When Ba<sub>2</sub>Au<sub>2</sub>Al<sub>6</sub>Si<sub>3</sub> in I4mm, no. 107 is calculated with PBEsol, the PBEsol orientation-averaged coefficient of linear thermal expansion α at 300 K in the full quasiharmonic approximation is 14.6 ppm/°C, the fraction of the positive thermal expansion canceled by negative-Grüneisen modes at 300 K (PBEsol) is 0.0 % and the PBEsol thermal expansion mismatch with 21 × 10⁻⁶/K (average linear coefficient at 300 K) is 7.4 ppm/°C.